Calculated properties

## ScInS3 in Cmc21, Sn on In's site
DD-RSH-CAM results
(+/-) defect level above the top of the valence band: 2.06 eV
(+/-) defect level below the bottom of the conduction band: 1.15 eV

## cubic O₈Ti₃Zn₂, vanadium at the zinc position
HSE06 results
remark: further charges may be stable
(3+/2+) defect level above the top of the valence band: 2.43 eV
(3+/2+) defect level below the bottom of the conduction band: 1.99 eV
(2+/+) defect level above the top of the valence band: 2.53 eV
(2+/+) defect level below the bottom of the conduction band: 1.89 eV

## rhombohedral silver bismuth selenide, Biᵢ
r2SCAN with HSE06 band edges results
remark: further charges may be stable
(3+/2+) defect level above the top of the valence band: 0.72 eV
(3+/2+) defect level below the bottom of the conduction band: 0.01 eV
(2+/+) defect level above the top of the valence band: 0.72 eV
(2+/+) defect level below the bottom of the conduction band: 0.00 eV
(+/0) defect level above the top of the valence band: 0.72 eV
(+/0) defect level below the bottom of the conduction band: 0.00 eV

## monoclinic GeO₆S₂ in P2₁/c, monoclinic, As_Ge
HSE06 results
(+/-) defect level above the top of the valence band: 2.83 eV
(+/-) defect level below the bottom of the conduction band: 2.24 eV

## monoclinic AgGeO₅Sb in C2/c, monoclinic, Ag_Sb
HSE06 results
remark: further charges may be stable
(-/2-) defect level above the top of the valence band: 1.08 eV
(-/2-) defect level below the bottom of the conduction band: 1.02 eV

## rock-salt barium selenide, As_Se
DD-RSH-CAM results
(3+/+) defect level above the top of the valence band: 0.86 eV
(3+/+) defect level below the bottom of the conduction band: 2.58 eV
(+/0) defect level above the top of the valence band: 0.99 eV
(+/0) defect level below the bottom of the conduction band: 2.45 eV
(0/-) defect level above the top of the valence band: 1.86 eV
(0/-) defect level below the bottom of the conduction band: 1.58 eV

## orthorhombic Ga₅P₃Se₃ in Pmm2, orthorhombic, Se_Ga, 2h site at (0.5, 0.16, 0.5)
r2SCAN with HSE06 band edges results
remark: further charges may be stable
(+/0) defect level above the top of the valence band: 0.13 eV
(+/0) defect level below the bottom of the conduction band: 1.46 eV
(0/-) defect level above the top of the valence band: 0.34 eV
(0/-) defect level below the bottom of the conduction band: 1.25 eV
(-/3-) defect level above the top of the valence band: 1.54 eV
(-/3-) defect level below the bottom of the conduction band: 0.05 eV

## monoclinic LaO₉V₃ in P2₁/m, monoclinic, native vanadium interstitial
r2SCAN with HSE06 band edges results
remark: further charges may be stable
(5+/4+) defect level above the top of the valence band: 1.47 eV
(5+/4+) defect level below the bottom of the conduction band: 2.73 eV
(4+/3+) defect level above the top of the valence band: 1.85 eV
(4+/3+) defect level below the bottom of the conduction band: 2.35 eV
(3+/2+) defect level above the top of the valence band: 2.15 eV
(3+/2+) defect level below the bottom of the conduction band: 2.05 eV

## triclinic CaGe₂O₅ in P1̄, triclinic, Geᵢ
HSE06 results
remark: further charges may be stable
(4+/2+) defect level above the top of the valence band: 2.42 eV
(4+/2+) defect level below the bottom of the conduction band: 2.20 eV
(2+/0) defect level above the top of the valence band: 3.62 eV
(2+/0) defect level below the bottom of the conduction band: 1.00 eV

## monoclinic AsFHg₂O₄ in C2/c, monoclinic, Mo_As
HSE06 results
(+/0) defect level above the top of the valence band: 2.18 eV
(+/0) defect level below the bottom of the conduction band: 0.03 eV

## cubic diamond (carbon), (Sn_C–V_C) defect complex
HSE06 results
(-/2-) defect level above the top of the valence band: 3.10 eV
(-/2-) defect level below the bottom of the conduction band: 2.20 eV

## orthorhombic scandium molybdate, Scᵢ
HSE06 results
(3+/2+) defect level above the top of the valence band: 3.26 eV
(3+/2+) defect level below the bottom of the conduction band: 1.88 eV

## zircon-type hafnium silicate, (F_O–P_Si) defect complex
PBE0 results
(2+/0) defect level above the top of the valence band: 4.22 eV
(0/4-) defect level above the top of the valence band: 6.64 eV

## rutile-type zinc fluoride, Nd_Zn
r2SCAN with HSE06 band edges results
remark: 4f levels left out
(+/0) defect level above the top of the valence band: 6.04 eV
(+/0) defect level below the bottom of the conduction band: 0.11 eV
(0/-) defect level above the top of the valence band: 6.07 eV
(0/-) defect level below the bottom of the conduction band: 0.09 eV

## zinc-blende GaAs in F-43m, C on As's site next to Ga on As's site
HSE06 results
(+/0) defect level above the top of the valence band: 0.15 eV
(+/0) defect level below the bottom of the conduction band: 1.20 eV
(0/-) defect level above the top of the valence band: 0.33 eV
(0/-) defect level below the bottom of the conduction band: 1.02 eV
(-/2-) defect level above the top of the valence band: 0.79 eV
(-/2-) defect level below the bottom of the conduction band: 0.56 eV

## monoclinic AgBaScSe₃ in P2₁/m, monoclinic, Ag_Ba
DD-RSH-CAM results
(0/-) defect level above the top of the valence band: 0.03 eV
(0/-) defect level below the bottom of the conduction band: 1.72 eV

## trigonal lithium niobate, Ti_Nb
r2SCAN with HSE06 band edges results
remark: further charges may be stable
(3+/2+) defect level above the top of the valence band: 1.08 eV
(3+/2+) defect level below the bottom of the conduction band: 3.95 eV

## monoclinic Mg₃SeTe₂ in Cc, monoclinic, Mgᵢ
HSE06 results
remark: further charges may be stable
(2+/+) defect level above the top of the valence band: 2.53 eV
(2+/+) defect level below the bottom of the conduction band: 0.67 eV
(+/0) defect level above the top of the valence band: 2.74 eV
(+/0) defect level below the bottom of the conduction band: 0.47 eV

## bixbyite scandium oxide, (Si_Sc–Si_Sc) defect complex
HSE06 results
remark: some electrons of Si_Sc–Si_Sc(-4) may be the host's own
(2-/4-) defect level above the top of the valence band: 5.37 eV
(2-/4-) defect level below the bottom of the conduction band: 0.32 eV

## fergusonite LuNbO4 in C2/c, O vacancy, site 8f at 0.25 0.03 0.79
r2SCAN with HSE06 band edges results
(2+/+) defect level above the top of the valence band: 3.35 eV
(2+/+) defect level below the bottom of the conduction band: 1.88 eV
(+/0) defect level above the top of the valence band: 3.84 eV
(+/0) defect level below the bottom of the conduction band: 1.39 eV
(0/-) defect level above the top of the valence band: 4.61 eV
(0/-) defect level below the bottom of the conduction band: 0.62 eV

## monoclinic BiI₅Sr₄ in C2/m, monoclinic, O_Bi
r2SCAN+rVV10 with HSE06 band edges results
(+/0) defect level above the top of the valence band: 0.77 eV
(+/0) defect level below the bottom of the conduction band: 1.21 eV
(0/-) defect level above the top of the valence band: 1.89 eV
(0/-) defect level below the bottom of the conduction band: 0.10 eV

## tetragonal AGGS (AgGaGeS₄) in I4̄, tetragonal, Hᵢ
HSE06 results
(+/-) defect level above the top of the valence band: 1.97 eV
(+/-) defect level below the bottom of the conduction band: 1.10 eV

## cubic HgRh₂Se₄ in Fd3̄m, cubic, F_Se
r2SCAN with HSE06 band edges results
(+/0) defect level above the top of the valence band: 0.94 eV
(+/0) defect level below the bottom of the conduction band: 0.01 eV

## Te in R-3, N on Te's site
r2SCAN+rVV10 with HSE06 band edges results
(0/-) defect level above the top of the valence band: 0.00 eV
(0/-) defect level below the bottom of the conduction band: 0.89 eV